Calculated properties

r2SCAN+U gives NiCu₂O₄ (C2/c, monoclinic) a formation energy of -0.68 eV per atom.
r2SCAN+rVV10 gives C₁₃H₁₄N₃O₄P (C2, monoclinic) a formation energy of -0.42 eV per atom.
r2SCAN+rVV10 predicts that InNiRhHg (F4̄3m, cubic) has a formation energy of -0.09 eV per atom.
r2SCAN predicts that Tl₂SCl₆ (Immm, orthorhombic) has a formation energy of -0.70 eV per atom.
r2SCAN predicts that Al₂Sc (Cmmm, orthorhombic) has a formation energy of -0.46 eV per atom. In the lab, Al2Sc (Fd-3m) shows a formation enthalpy of -141.6 kJ/mol (reaction calorimetry).
r2SCAN+U gives Pb2TiVO6 (P4mm) a formation energy of -2.31 eV per atom.
r2SCAN+rVV10 predicts that C10H16Cl2N4O3 (P-1) has a formation energy of -0.28 eV per atom.
vdW-DF-cx gives Mo₂VP₃ (R32, rhombohedral) (remark: doubtful: it includes the strain energy of another functional's geometry) a formation energy of -0.76 eV per atom.